Computed values

compound, symmetry, method, formation energy per atom [eV/atom]
As2Bi8Si40W29, #123, r²SCAN, -0.22